When HfSnCl8 in P2, No. 3 is calculated with PBE0@PBE, the calculated lowest direct bandgap is 4.513 eV.
When ordered PdCd0.5Zn0.5 in I4/mmm, No. 139 is calculated with r²SCAN, the line resistivity at 8 nm linewidth and 300 K (square cross-section, r2SCAN) is 12.5 μΩ cm.
We ran r²SCAN on KAl(SeO4)2 in P-3, No. 147 and found that its density is 3.44 g cm⁻³, its formation energy with respect to competing phases is -40 meV atom⁻¹ and its crystal binding energy relative to isolated atoms is 4.18 eV atom⁻¹.
When LiTbAl6 in Fm-3m, No. 225 is calculated with the learned potential PET-OMat, at its own relaxed structure and not DFT's, the volume V after geometry optimisation with a machine-learned force field is 18.47 Å^3/atom, the E_f (MLIP energies, MLIP-relaxed geometries) is -0.231 eV atom⁻¹ and the ΔE_MLIP vs. competing phases (all phases MLIP-relaxed) is 34 meV atom⁻¹.